We ran r²SCAN+U on ReMnPb₂O₆ (I4mm, no. 107) and found that its EFG Vzz (Pb) is -15.8 ×10²¹ V/m², its lead electric field gradient (EFG) asymmetry parameter is 0.52, its EFG Vzz (Mn) is -0.125 ×10²¹ V/m², its manganese electric field gradient (EFG) asymmetry parameter is 0.00, its magnitude of the Mn quadrupole coupling constant is 1.00 MHz and its highest ν_NQR(Mn) is 0.300 MHz.